DFT results

Crystal	Symmetry	Method	Result
Cu₂LuSi₂	I4/mmm, #139	DFT-PBEsol	phonon contribution to the basal-plane electrical resistivity at 300 K 9.149 μΩ·cm; phonon-limited resistivity along the c axis at 300 K 10.19 μΩ·cm; electron-phonon interaction constant lambda 0.192; electron mean free path λ (300 K) 19.48 nm
Ca3BN3	P4/mmm	DFT-PBEsol	elastic stiffness coefficient c33 156.1 GPa; elastic stiffness coefficient c44 7.46 GPa; ν_VRH 0.355
KHTe	Amm2, #38	DFT-HSE06	calculated direct gap Eg^dir 3.17 eV
CsSnIBr2	P4/mbm	r2SCAN+rVV10, averaged at 300 K	average hole effective mass 0.10 m_e